vdW-DF3-opt2 gives Li5PS [P4/mmm, No. 123] a unit cell volume (7 atoms) of 98.30 Å³.
SevenNet-l3i5 (machine-learned potential) gives MnRuP4 [P2/m] a unit cell volume (Z = 1) of 84.62 Å³ and a volume per atom of 14.10 Å³.
r2SCAN+D3(BJ)-ATM predicts that the hafnium zirconium sulfide Hf2ZrS6 [C2/m, No. 12] has a unit cell volume of 408.4 Å³ and a number of atoms in the cell of 18.
PET-OMat-S (machine-learned potential) predicts that the Fe-Co-Pd-Ni compound Fe4Co2PdNi3 [Amm2, No. 38] has a unit cell volume of 233.4 Å³ and a number of formula units Z of 2.
HSE06+D3(BJ) predicts that SiCl2F3I [Cmce, No. 64] has a unit cell volume of 1270 Å³ and a number of formula units Z of 8.
DFT (PBE) gives Na5BrCl4 [I4/m, No. 87] a unit cell volume of 480.4 Å³ and a number of formula units Z of 2.
r2SCAN meta-GGA gives the thorium palladium germanide Th3Pd2Ge4 [C2/m, No. 12] a unit cell volume (Z = 2) of 396.0 Å³.
DFT (PBEsol) predicts that Au3Bi [I4/mmm] has a unit cell volume (8 atoms) of 158.1 Å³.
DFT (PBE) gives TaHfSiGe [Pmn21, No. 31] a unit cell volume of 139.6 Å³ and a number of formula units Z of 2.
PET-OMat-S (machine-learned potential) predicts that Ta2Si3C5 [Cm, No. 8] has a unit cell volume of 238.7 Å³ and a number of formula units Z of 2.
rev-vdW-DF2 predicts that Rb2WCl6 [Fm-3m] has a unit cell volume (Z = 4) of 947.7 Å³.
DFT (PBEsol) gives Hg3MgSeSTe2 [Cm, No. 8] (remark: doubtful: two programs disagree under PBEsol) a unit cell volume (16 atoms) of 479.3 Å³ and a volume per atom of 29.95 Å³.
r2SCAN meta-GGA gives the barium praseodymium palladium oxide BaPr2PdO5 [P4/mbm, No. 127] a unit cell volume (Z = 2) of 276.3 Å³.
MACE-MPA-0 (machine-learned potential) gives the Ag-Sn compound Ag5Sn [C2, No. 5] a unit cell volume of 227.5 Å³ and a number of atoms in the cell of 12.
r2SCAN+D3(BJ)-ATM gives the rubidium silver rhodium chloride Rb2AgRhCl6 [P-3m1, No. 164] a unit cell volume of 272.2 Å³ and a number of atoms in the cell of 10.
DFT-LDA gives the palladium boride PdB [Cmcm, No. 63] a unit cell volume (8 atoms) of 79.68 Å³.
PET-MAD-S 1.6 (machine-learned potential) predicts that cubic Laves phase Co2Nb has a unit cell volume of 296.6 Å³ and a number of formula units Z of 8.
r2SCAN meta-GGA predicts that SnGeO4 [P2/c, No. 13] has a unit cell volume of 125.3 Å³, a number of formula units Z of 2 and a volume per atom of 10.44 Å³.
PET-OMat-S (machine-learned potential) predicts that LaCd2 [P6/mmm] has a unit cell volume of 82.69 Å³, a number of formula units Z of 1 and a volume per atom of 27.56 Å³.
PET-OMat-S (machine-learned potential) gives the Au-Cu-Sn compound AuCuSn3 [P-1, No. 2] a unit cell volume of 222.0 Å³, a number of formula units Z of 2 and a volume per atom of 22.20 Å³.
MACE-MPA-0 (machine-learned potential) gives the platinum palladium nickel silicide PtPd2Ni3Si3 [Amm2, No. 38] a unit cell volume of 229.7 Å³, a number of formula units Z of 2 and a volume per atom of 12.76 Å³.
r2SCAN+rVV10 predicts that AcBN2 [P-1] has a unit cell volume of 331.2 Å³ and a number of formula units Z of 6.
PET-MAD-S 1.6 (machine-learned potential) predicts that Mg4S2SeTe [P3m1, No. 156] has a unit cell volume (8 atoms) of 208.5 Å³.
DFT (PBEsol) predicts that the chromium aluminum tin carbide Cr4AlSnC2 [P-6m2, No. 187] has a unit cell volume (Z = 1) of 92.92 Å³.
PET-OMat-S (machine-learned potential) predicts that In3AsSb2 [P3m1, No. 156] has a unit cell volume (Z = 1) of 205.2 Å³.
HSE06 hybrid DFT predicts that ScBiS2 [P1] has a unit cell volume of 204.3 Å³ and a number of atoms in the cell of 8.
DFT (PBEsol) gives CaZn2Sb2 [P-3m1] a unit cell volume of 124.1 Å³, a number of atoms in the cell of 5 and a volume per atom of 24.82 Å³.
rev-vdW-DF2 predicts that VBiCl [P3m1] has a unit cell volume (3 atoms) of 67.59 Å³ and a volume per atom of 22.53 Å³.
HSE12 gives Sn7Ge3Si2 [P3m1, No. 156] a unit cell volume of 348.4 Å³ and a number of formula units Z of 1.
DFT (PBEsol) gives GeSi15 [Amm2] a unit cell volume of 649.2 Å³ and a number of formula units Z of 2.
DFT (PBEsol) predicts that the zinc cadmium sulfide ZnCdS2 [Pm, No. 6] has a unit cell volume (16 atoms) of 349.8 Å³.
HSEsol predicts that BaZnP2O7 [P-1] has a unit cell volume (22 atoms) of 282.7 Å³ and a volume per atom of 12.85 Å³.